DFT-r2SCAN run on lanthanum platinum silicide La3PtSi2 in Pnma (remark: the magnetic order is undecided) finished: total spin moment = 0.86 μB per formula unit
DFT-r2SCAN run on Mn-Hg compound Mn2Hg5 in P4/mbm (remark: other calculations of this phase find no net moment) finished: magnetic moment = 8.32 μB per formula unit